Computed values

SnCdGeAsP (P1, #1), (001) slab, outermost layer a half layer of Cd, subsurface SnAs by r²SCAN → E_vac − E_F 3.38 eV
BiAs (Fm-3m, #225) by r2SCAN+rVV10 → ε″ (interband, 3 eV) 2.4, ε″ (interband, 5 eV) 0.51
CrGdI6 (C2, #5) by r2SCAN+U+rVV10 → distance to the convex hull 30 meV atom⁻¹, calculated density 5.17 g cm⁻³, SOC-corrected formation energy -1.035 eV atom⁻¹
ScAuGeS3 (Cmcm, #63) by r²SCAN → shortest Au–S distance 2.33 Å, shortest Ge–S distance 2.51 Å, shortest Sc–S distance 2.58 Å
MgSn3Br8 (C222) by HSE06 → calculated minimum direct band gap 1.80 eV, calculated electronic band gap E_g with SOC included 1.64 eV, calculated spin-orbit-corrected direct band-gap energy 1.65 eV
TiCsPSe5 (P-1, #2) by r2SCAN+rVV10 → normalized first moment of the occupied Se 4p projected density of states about the VBM -2.02 eV
W0.75Mo0.25Te2/hafnium diselenide van der Waals heterostructure by r2SCAN+rVV10 with HSE06 band edges (remark: unreliable, as it has next to no gap) → CBO (W0.75Mo0.25Te2 relative to HfSe2) 1.06 eV
Nb3SI4Br3 (P3m1) by r2SCAN + SOC → r2SCAN band gap with spin-orbit coupling 0.84 eV